{"formula": "BaPtGa4", "sg": "Pmma, orthorhombic", "xc": "DFT-r2SCAN", "convex hull distance ΔE_hull [meV/atom]": 94, "cohesive energy [eV atom⁻¹]": 3.74, "density of states at the Fermi energy [per eV per atom]": 0.27, "unrenormalized Sommerfeld coefficient γ0 [mJ/(mol K²)]": 3.84, "mass density [g/cc]": 7.80, "formation energy per atom including spin-orbit coupling [eV atom⁻¹]": -0.555}
{"formula": "Ca2In8Bi", "sg": "P4/mmm", "xc": "DFT-r2SCAN", "convex hull distance ΔE_hull [meV/atom]": 91, "cohesive energy [eV atom⁻¹]": 2.59, "density of states at the Fermi energy [per eV per atom]": 0.49, "unrenormalized Sommerfeld coefficient γ0 [mJ/(mol K²)]": 12.5, "mass density [g/cc]": 6.59, "formation energy per atom including spin-orbit coupling [eV atom⁻¹]": -0.254}
{"formula": "SrAg6In4", "sg": "P-6, hexagonal", "xc": "DFT-r2SCAN", "convex hull distance ΔE_hull [meV/atom]": 34, "cohesive energy [eV atom⁻¹]": 2.78, "density of states at the Fermi energy [per eV per atom]": 0.40, "unrenormalized Sommerfeld coefficient γ0 [mJ/(mol K²)]": 10.4, "mass density [g/cc]": 8.13}
{"formula": "amorphous Ge–Te–Se (26 at.% Ge, 31 at.% Te and 43 at.% Se)", "xc": "r²SCAN+rVV10", "remark": "a learned potential made the glass", "S_vib(300 K) [k_B per atom]": 5.21, "ZPVE [meV/atom]": 25.1}
{"formula": "CaAu2Ge2", "sg": "I4/mmm, tetragonal", "xc": "DFT-r2SCAN", "Cv(50 K) [J/(mol K)]": 62.0, "Cv(100 K) [J/(mol K)]": 97.5, "Cv(200 K) [J/(mol K)]": 116.5, "Cv(298 K) [J/(mol K)]": 121.0, "Cv(600 K) [J/(mol K)]": 123.5, "Cv(1000 K) [J/(mol K)]": 124.5}
{"formula": "TiNb2S6", "sg": "C2/m", "xc": "r²SCAN+rVV10", "convex hull distance ΔE_hull [meV/atom]": 32, "cohesive energy [eV atom⁻¹]": 5.39, "density of states at the Fermi energy [per eV per atom]": 0.49, "unrenormalized Sommerfeld coefficient γ0 [mJ/(mol K²)]": 10.44, "mass density [g/cc]": 4.06}
{"formula": "monoclinic Nb6C5", "sg": "C2/m", "xc": "DFT-r2SCAN", "S_vib at 50 K [J/(mol K)]": 6, "S_vib at 100 K [J/(mol K)]": 38, "S_vib at 200 K [J/(mol K)]": 120, "S_vib at 298 K [J/(mol K)]": 191, "S_vib at 600 K [J/(mol K)]": 353, "S_vib at 1000 K [J/(mol K)]": 486}
{"formula": "Rh3Sn2", "sg": "P-3m1, trigonal", "xc": "DFT-r2SCAN", "convex hull distance ΔE_hull [meV/atom]": 72, "cohesive energy [eV atom⁻¹]": 4.92, "density of states at the Fermi energy [per eV per atom]": 0.28, "unrenormalized Sommerfeld coefficient γ0 [mJ/(mol K²)]": 3.30, "mass density [g/cc]": 10.19, "formation energy per atom including spin-orbit coupling [eV atom⁻¹]": -0.343}
{"formula": "Ti3VC2P2", "sg": "P3m1", "xc": "PBEsol+DMFT", "Sommerfeld coefficient γ [mJ/(mol K²)]": 10.752}
{"formula": "Ti3Fe", "sg": "Immm, orthorhombic", "xc": "DFT-r2SCAN", "convex hull distance ΔE_hull [meV/atom]": 37, "cohesive energy [eV atom⁻¹]": 4.76, "density of states at the Fermi energy [per eV per atom]": 0.87, "unrenormalized Sommerfeld coefficient γ0 [mJ/(mol K²)]": 8.24, "mass density [g/cc]": 5.48}
{"formula": "TiCo3Al2(010)", "sg": "Cmmm, orthorhombic", "case": "12.2 Å thick layer", "xc": "PBEsol+DMFT", "Sommerfeld coefficient γ [mJ/(mol K²)]": 12.420}
{"formula": "Nb3B4", "sg": "Immm, orthorhombic", "xc": "DFT-r2SCAN", "convex hull distance ΔE_hull [meV/atom]": 0.0, "cohesive energy [eV atom⁻¹]": 7.13, "density of states at the Fermi energy [per eV per atom]": 0.28, "unrenormalized Sommerfeld coefficient γ0 [mJ/(mol K²)]": 4.55, "mass density [g/cc]": 7.30, "measured": "density 7.28 g/cm³ (orthorhombic, theoretical density)"}
{"formula": "La5Ga2Bi2", "sg": "Cmce", "xc": "r²SCAN+rVV10", "convex hull distance ΔE_hull [meV/atom]": 15, "cohesive energy [eV atom⁻¹]": 4.48, "density of states at the Fermi energy [per eV per atom]": 0.54, "unrenormalized Sommerfeld coefficient γ0 [mJ/(mol K²)]": 11.43, "mass density [g/cc]": 7.16, "formation energy per atom including spin-orbit coupling [eV atom⁻¹]": -0.887}
{"formula": "La12ScAl3", "sg": "P4/mmm, tetragonal", "xc": "DFT-r2SCAN", "convex hull distance ΔE_hull [meV/atom]": 55, "cohesive energy [eV atom⁻¹]": 4.02, "density of states at the Fermi energy [per eV per atom]": 1.28, "unrenormalized Sommerfeld coefficient γ0 [mJ/(mol K²)]": 48.3, "mass density [g/cc]": 5.86}
{"formula": "V3Al2C2N3", "sg": "R3m, rhombohedral", "xc": "PBEsol+DMFT", "Sommerfeld coefficient γ [mJ/(mol K²)]": 15.31}
{"formula": "Ti3Mo2Rh", "sg": "P4/mmm, tetragonal", "xc": "DFT-r2SCAN", "convex hull distance ΔE_hull [meV/atom]": 58, "cohesive energy [eV atom⁻¹]": 5.49, "density of states at the Fermi energy [per eV per atom]": 0.95, "unrenormalized Sommerfeld coefficient γ0 [mJ/(mol K²)]": 13.44, "mass density [g/cc]": 7.92}